Calculated properties

RuMg$_{2}$Sc$_{3}$ (Cmmm) | r2SCAN meta-GGA | real part of the dielectric function at 633 nm: -1.1 | imaginary part of the relative permittivity at 633 nm: 21
AlRh$_{2}$La$_{2}$ (Immm) | r2SCAN meta-GGA | real part of the dielectric function at 633 nm: 2.5 | imaginary part of the relative permittivity at 633 nm: 15